Crystal  Space group  Method  Result
BaPtZnGe₂  I4̄m2  HSE03+SOC  unit-cell volume 214.0 Å³; number of atoms in the cell 10
Si3C2Sn  Cm  DFT (LDA)  unit-cell volume (12 atoms) 181.1 Å³
Zr₂O  P4₂/mnm  DFT (PBEsol)  unit-cell volume 93.56 Å³; number of atoms in the cell 6; volume per atom 15.59 Å³
MgZn₇Te₈  I4̄2m  DFT (r2SCAN)  unit-cell volume 933.7 Å³; number of atoms in the cell 32